Computed values

With r2SCAN meta-GGA, we obtain for a (1 1 0)-oriented surface of tetragonal intermetallic Tm₂Ru (I4/mcm, tetragonal) a work function of 2.8 eV. Calculations on orthorhombic intermetallic ErCoGa (Pnma, orthorhombic) with r2SCAN meta-GGA yield a largest spin moment within a sphere without 4f moments of 1.38 μB, a mean spin splitting in the top 1 eV of filled states of 0.043 eV, a mean spin splitting in the bottom 1 eV of empty states of 0.062 eV, a largest spin polarisation of a current of 15 % and a best other order less best altermagnet of 19 meV per magnetic atom. Calculations on Ru-99 Mossbauer data on monoclinic manganese ruthenium antimonide (MnRuSb₆) (C2/m, monoclinic) with r²SCAN+rVV10 yield an isomer shift against Ru metal (Ru) of -0.46 mm/s, a quadrupole coupling (Ru) of -0.10 mm/s, a field gradient Vzz (Ru) of -1.27 ×10²¹ V/m² and a field gradient's asymmetry (Ru) of 0.76. With r²SCAN+rVV10, we obtain for Ba3ThSe7 (Imm2) a mean electron mass of 0.40 m_e. With DFT (PBEsol), we obtain for monoclinic intermetallic Co₂Au₁₀InSn₃ (Cm, monoclinic) (spins ferromagnetic) a net moment of 0.2 μB/atom. With r²SCAN+rVV10, we obtain for monoclinic erbium chloride (C2/m, monoclinic) a mean on site force constant (Er) of 177 N/m and a mean on site force constant (Cl) of 77 N/m. With r2SCAN meta-GGA, we obtain for monoclinic magnesium titanium vanadium sulfide (Mg₂Ti₃VS₈) (Cm, monoclinic) an elastic constant (C46) of 8.7 GPa. With PBEsol+DMFT at 600 K with a fixed double counting, we obtain for VSe5 (Cmcm) a magnetic ions' share of the states at the poorer edge of the gap by DMFT, taken as 0 if there is no gap or a wide band sets it of 0.00 %. With r²SCAN+rVV10 with HSE06 band edges, we obtain for F(Te) in stannite-type Cu₂HgSiTe₄ (in the growth that favours it most) a formation energy with Fermi level at valence band top (charge +1) of 1.34 eV and a formation energy with Fermi level at valence band top (charge -1) of 2.73 eV. Calculations on Zr₃Te(110) on top of BAs(110) with r²SCAN+rVV10 (remark: this method failed a lab check: work of separation) yield a work of separation of 3.61 J/m². With r²SCAN+rVV10 shifted to the HSE06 gap, we obtain for K3CeAc2Se6 (C2/m) a refractive index at 589 nm (perpendicular to the ab plane) of 2.00, a refractive index at 589 nm (along b) of 2.10 and a refractive index at 589 nm (along a) of 2.10. With PET-OMat-S (machine-learned potential), we obtain for AuInSb2 (P4/mmm) an elastic constant C11 of 44.38 GPa, an elastic constant C12 of 38.52 GPa, an elastic constant C13 of 34.42 GPa, an elastic constant C33 of 57.24 GPa and an elastic constant C44 of -70.64 GPa. Calculations on a (3 1 1)-oriented surface of NaCl-type magnesium selenide (outermost layer a half layer of Se, subsurface Mg) with r2SCAN meta-GGA yield an outer atoms move out from slab middle (Se) of 0.21 Å. Calculations on rhombohedral ordered InP₀.₁₂₅As₀.₇₅Sb₀.₁₂₅ (R3m, rhombohedral) with DFT (PBEsol) yield a lowest optical phonon at the zone centre (negative if imaginary) of 20.83 cm⁻¹, a mean lattice thermal conductivity at 300 K of 9.648 W/(m K), a lattice thermal conductivity across the c axis at 300 K of 10.27 W/(m K), a lattice thermal conductivity along the c axis at 300 K of 8.408 W/(m K) and a mean lattice thermal conductivity at 300 K with a single isotope of each element of 9.670 W/(m K). With r²SCAN+rVV10, we obtain for a-In₂₃.₁Ga₁₁.₇Ge₄.₃O₆₀.₉ (remark: a learned potential made the glass) a density of 6.17 g/cm³. Calculations on Hg2Sn2AsSb3 (Cm) with DFT (PBEsol) yield a density of states within about 0.4 eV of the Fermi level of 0.177 states/eV per atom and an energy relative to the C2 order of 23.24 meV/atom. Calculations on Al on Mg's site in Mg2HfO4 (C2/m) with r²SCAN with HSE06 band edges (remark: further charges may be stable) yield a zero phonon line (hole capture at charge 0) of 4.93 eV, a relaxation energy (hole capture at charge 0) of 1.06 eV, a mean phonon energy (hole capture at charge 0) of 70 meV, a lower bound on the Huang Rhys factor (hole capture at charge 0) of 15.2, a classical barrier to nonradiative capture (hole capture at charge 0) of 3.55 eV and an emission peak if radiative (hole capture at charge 0) of 3.87 eV. With r²SCAN+rVV10, we obtain for glassy SiMgON (34.3 at.% Si, 5.1 at.% Mg, 34.6 at.% O and 26.1 at.% N) (remark: a learned potential made the glass; this method failed its lab check; its conductivities tend to be low) a Allen-Feldman thermal conductivity at 300 K of 1.12 W/(m K) and a thermal diffusivity at 300 K of 0.565 mm²/s. Calculations on tetragonal intermetallic PdAuIn (I4mm, tetragonal) (-2.25% uniaxial strain along [001]) with PET-OMAD-S (machine-learned potential) yield an energy relative to the unstrained cell of 1.419 meV/atom and a uniaxial stress, positive in tension of -1.285 GPa. Calculations on Y2Si2O7 (P21/m) with r2SCAN meta-GGA yield a highest phonon frequency of 1106 cm-1, a highest longitudinal phonon frequency at gamma of 1106 cm-1, a mean phonon frequency of 452 cm-1, a Debye temperature of the mean phonon frequency of 867 K, a widest phonon gap of 200 cm-1 and a zero point energy of 84.1 meV/atom. Calculations on triclinic (C₄H₆O₆)(C₄H₄N₂) (P1, triclinic) with r²SCAN+rVV10 yield a distance to the next valence band of 0.36 eV. With r2SCAN meta-GGA, we obtain for monoclinic intermetallic NiPd₈Cu₂ (C2/m, monoclinic) a resistivity times mean free path along worst axis of 14.4 ×10⁻¹⁶ Ω m² and a spin polarisation of current of 46 %. Calculations on monoclinic calcium silver nitride (Ca₆Ag₂N) (P2₁/c, monoclinic) with r2SCAN meta-GGA yield a mean Bader basin volume (Ca) of 18.4 Å³, a mean Bader basin volume (Ag) of 61.3 Å³ and a mean Bader basin volume (N) of 21.3 Å³. With HSE06 hybrid DFT, we obtain for V(Mg) in tetragonal CaMg₃SiN₄ (I4₁/a, tetragonal) (site 16f at 0.02 0.09 0.06) (remark: further charges may be stable) a transition level above valence band (+4/+3) of 0.44 eV, a transition level below conduction band (+4/+3) of 3.26 eV, a transition level above valence band (+3/+2) of 0.52 eV, a transition level below conduction band (+3/+2) of 3.18 eV, a transition level above valence band (+2/-1) of 0.84 eV and a transition level below conduction band (+2/-1) of 2.86 eV. Calculations on triclinic TbPSe₄ (P1̄, triclinic) with r²SCAN+rVV10 yield a nearest neighbours (P–Se) of 2.16 Å and a nearest neighbours (Tb–Se) of 2.85 Å. With r2SCAN meta-GGA, we obtain for trigonal strontium protactinium molybdenum oxide (SrPaMoO₆) (P3̄1c, trigonal) a Curie temperature of 16 K, a mean field temperature of 20 K, a Curie Weiss temperature of 20 K, a magnon bandwidth of 14 meV, a spin wave stiffness of 55 meV Å² and an exchange stiffness of 0.16 pJ/m. Calculations on monoclinic intermetallic Ca₃Ag₂Sn₄ (C2/m, monoclinic) with r2SCAN meta-GGA yield a mean Bader basin volume (Ca) of 15.5 Å³, a mean Bader basin volume (Ag) of 23.7 Å³ and a mean Bader basin volume (Sn) of 36.1 Å³. With SCAN+rVV10, we obtain for a (100) film of ScAlGe (about 8 Å thick (on the ordered crystal's own axes), with Tl for the outermost Al) a work function of 3.3 eV. With r2SCAN meta-GGA, we obtain for orthorhombic yttrium nickel selenide (Y₂NiSe) (Cmcm, orthorhombic) a permittivity at 633 nm (ε1) of -1.6 and a permittivity at 633 nm (ε2) of 11. With r²SCAN+rVV10, we obtain for triclinic C₂₂H₁₆CuN₁₀O₆ (P1̄, triclinic) an energy above hull of 400 meV/atom, a cohesive energy of 5.04 eV/atom and a density of 1.82 g/cm³. Calculations on hexagonal rubidium selenide (Rb₂Se₂) (P6̄2m, hexagonal) with r²SCAN with spin–orbit coupling (remark: The undoped crystal's own electrons and holes change the coefficient by 10 μV/K or more up to 10¹⁹ per cm³ at 900 K, and the second set's often at heavier doping and lower temperature too. Those values hang on the gap, and on giving electrons and holes the same relaxation time. r2SCAN usually makes a gap too narrow. HSE06 gives these bands a gap of 1.74 eV) yield a undoped Seebeck coefficient (a, 600 K) of -555 μV/K, a undoped Seebeck coefficient (a, 900 K) of -384 μV/K, a undoped Seebeck coefficient (c, 600 K) of -810 μV/K and a undoped Seebeck coefficient (c, 900 K) of -608 μV/K. Calculations on α-MoB2 (P6/mmm) with WC yield a theoretical band gap of 0.0 eV. Experiment gives MoB2 (P6/mmm) a band gap of 0 eV (hexagonal, metallic, no gap).